Simulation summary

1. tetragonal ZnTiN₂ (zinc titanium nitride) (space group No. 122): GGA-PBEsol static dielectric constant 15.2
2. Na2IrTeO6 (space group R3): r²SCAN other spins edge below the valence band top 0.20 eV, other spins edge above the conduction band bottom 1.61 eV
3. orthorhombic Au₄AgPt (space group No. 65): r²SCAN reflectance (450 nm) 54 %, reflectance (550 nm) 59 %, reflectance (633 nm) 63 %, reflectance (650 nm) 64 %
4. Sc2Mg5Al (space group Amm2): r²SCAN calculated band gap 0.00 eV
5. C10H12O3 (space group P-1): HSE calculated band gap 4.58 eV
6. cubic CdCaSi (space group No. 216): r²SCAN lowest optical phonon at the zone centre (negative if imaginary) 144.1 cm⁻¹, mean lattice thermal conductivity at 300 K 4.036 W/(m K), mean lattice thermal conductivity at 300 K with a single isotope of each element 4.105 W/(m K)
7. rhombohedral GaFe₄Ge₃ (space group No. 146): TM density of states within about 0.2 eV of the Fermi level 0.696 states/eV per atom, spin polarisation near the Fermi level -73.91 %, largest spin moment on one atom 1.470 μB
8. orthorhombic Ca₃SbP (space group No. 51): r2SCAN+rVV10 reflectance (450 nm) 38 %, reflectance (550 nm) 37 %, reflectance (633 nm) 33 %, reflectance (650 nm) 33 %
9. orthorhombic Al₄Ir₃Co₂ (space group No. 47), magnetic configuration: parallel: DFT-LDA calculated band gap 0.00 eV
10. rhombohedral BiCaBa₂O₆ (space group No. 148): r²SCAN resistivity times mean free path along worst axis 54.0 ×10⁻¹⁶ Ω m², spin polarisation of current -100 %
11. tetragonal La₃SrKTe₁₀ (space group No. 107): rev-vdW-DF2 formation energy -1.23 eV/atom
12. wurtzite beryllium oxide, migration of the Si interstitial, charge state +4: r²SCAN (remark: In r2SCAN another form that isn't compact lies up to 0.5 eV below the one that the barrier counts from) migration barrier (within the (0 0 1) plane) 2.56 eV, upper bound on the migration barrier (in all three dimensions) 2.73 eV
13. tetragonal BaHI (barium hydride iodide) (space group No. 129): HSE electronic permittivity 4.19, refractive index 2.05, birefringence 0.001, reflectance below the gap 0.118, electronic polarisability 10.5 Å³ per formula unit
14. rhombohedral ordered BaSe₀.₇₅S₀.₂₅ (space group No. 166), p-type carriers: HSE06 + spin-orbit coupling highest power factor over relaxation time (300 K) 11 ×10¹⁰ W/(m K² s), highest power factor over relaxation time (600 K) 24 ×10¹⁰ W/(m K² s), highest power factor over relaxation time (900 K) 37 ×10¹⁰ W/(m K² s)
15. Ag3(PO4)2 (space group P21/c): r²SCAN elastic constant (C46) -2.0 GPa
16. monoclinic CuFeP₂O₈ (space group No. 11): r2SCAN+U formation energy -1.89 eV/atom
17. a-Te-Se-Sb-Ga (23.5 at.% Se, 18 at.% Sb and 13 at.% Ga, balance Te): r2SCAN+D3 (remark: a learned potential made the glass) formation energy -0.169 eV/atom
18. cubic CoBe₃S₄ (space group No. 215), temperature: 300: Boltzmann equation in r2SCAN (remark: without scattering by spins) mean lattice thermal conductivity at 300 K by the Boltzmann equation in r2SCAN 54.06 W/(m K), lattice thermal conductivity in r2SCAN at 300 K in the worst direction 54.1 W/(m K), ratio of the best direction's lattice thermal conductivity to the worst's at 300 K by the Boltzmann equation in r2SCAN 1.00
19. monoclinic Zn₂Sr₅Ba₄ (space group No. 10): r²SCAN resistivity times mean free path along worst axis 156 ×10⁻¹⁶ Ω m², spin polarisation of current -17 %
20. orthorhombic Ag₃VO₄ (silver orthovanadate) (space group No. 31): r²SCAN electron density of states mass 1.1 m_e, effective density of conduction states at 300 K 2.9e+19 per cm³, distance to the next conduction band 1.46 eV, hole mass 1.9 m_e, hole density of states mass 3.5 m_e, effective density of valence states at 300 K 1.6e+20 per cm³
21. Ti5Pb (space group Cmmm): HSE formation energy -0.07 eV/atom
22. Cu2SnS3 (space group Cmc21): r2SCAN + spin-orbit coupling (remark: The undoped crystal's own electrons and holes change the coefficient by 10 μV/K or more up to 10¹⁹ per cm³ at 300 K, up to 10²⁰ at 600 K and up to 10²⁰ at 900 K, and the second set's often at heavier doping and lower temperature too. Those values, of which some even have their sign reversed, hang on the gap, and on giving electrons and holes the same relaxation time. r2SCAN usually makes a gap too narrow. HSE06 gives these bands a gap of 0.70 eV) undoped conductivity over relaxation time (a, 300 K) 0.33 ×10¹⁸ per Ω m s, undoped conductivity over relaxation time (a, 600 K) 1.2 ×10¹⁸ per Ω m s, undoped conductivity over relaxation time (a, 900 K) 2.3 ×10¹⁸ per Ω m s, undoped conductivity over relaxation time (b, 300 K) 0.55 ×10¹⁸ per Ω m s, undoped conductivity over relaxation time (b, 600 K) 1.7 ×10¹⁸ per Ω m s, undoped conductivity over relaxation time (b, 900 K) 3.2 ×10¹⁸ per Ω m s
23. tetragonal Mo₄BiAgO₁₄ (space group No. 79), free carriers (electrons): HSE06 + spin-orbit coupling highest power factor over relaxation time (300 K) 6.5 ×10¹⁰ W/(m K² s), highest power factor over relaxation time (600 K) 10 ×10¹⁰ W/(m K² s), highest power factor over relaxation time (900 K) 11 ×10¹⁰ W/(m K² s)
24. tetragonal Rh₄CoY₅ (space group No. 123): r²SCAN field gradient Vzz (Co) 1.59 ×10²¹ V/m², field gradient's asymmetry (Co) 0.00, quadrupole coupling size (Co) 16.2 MHz, highest NQR line (Co) 3.46 MHz
25. Cs3TiBr6 (space group C2/c): r2SCAN+U+rVV10 volume 40.6 Å³/atom
26. tetragonal Zn₃Au₂Rh (space group No. 123), (100) facet, RhAu₂-terminated, with 3 Zn beneath: r²SCAN work function 4.68 eV
27. hexagonal GdHSe (space group No. 187): r²SCAN nearest neighbours (Gd–H) 2.24 Å, nearest neighbours (Gd–Se) 2.99 Å
28. tetragonal Sn₂Ag₂Ba (space group No. 139), (101) facet, terminated by a half-occupied layer of Ba, with Ag beneath: r²SCAN work function 2.67 eV
29. monoclinic TaS₃ (tantalum trisulfide) (space group No. 11): r2SCAN+rVV10 gap slope with pressure -24.0 meV/GPa, calculated gap slope with log volume 0.99 eV, calculated least direct gap slope with log volume 1.01 eV, hydrostatic bulk modulus 41.3 GPa
30. monoclinic FeNi₂Se₆ (space group No. 12): r2SCAN+rVV10 calculated band gap 0.00 eV
31. Co-P-Fe amorphous alloy (16 at.% P and 6 at.% Fe, balance Co): r²SCAN (remark: a learned potential made the glass) density 8.19 g/cm³
32. monoclinic Th₄TiGe₄MoN₁₄ (space group No. 8), (021) facet: r²SCAN (remark: may be polar) surface energy 1.51 J/m2